Simulation summary

Compound; Symmetry; Method; Volume of the unit cell [Å³]; Number of atoms in the cell; Volume per atom [Å³]
Ru3Zn2Si; P2/m; SevenNet-l3i5 (machine-learned potential); 82.03; 6; 13.67